{"compound": "TaNbP2", "space_group": "Pc", "method": "r2SCAN", "unit cell volume [Å³]": 126.7, "number of formula units Z": 2}
{"compound": "SrMgAl4", "space_group": "P6/mmm", "method": "rVV10", "unit cell volume [Å³]": 135.3, "number of atoms in the cell": 6}
{"compound": "Co6InN3", "space_group": "P-4m2", "method": "r2SCAN", "unit cell volume (10 atoms) [Å³]": 114.7}
{"compound": "TiTa7", "space_group": "P4/mmm", "method": "r2SCAN", "unit cell volume [Å³]": 143.9, "number of formula units Z": 1}